{"compound": "Sr2CdWO6", "space_group": "P21/c", "system": "electrons", "method": "r2SCAN + spin-orbit coupling", "maximum power factor divided by relaxation time at 300 K [×10¹⁰ W/(m K² s)]": 10, "maximum power factor divided by relaxation time at 600 K [×10¹⁰ W/(m K² s)]": 13, "maximum power factor divided by relaxation time at 900 K [×10¹⁰ W/(m K² s)]": 12}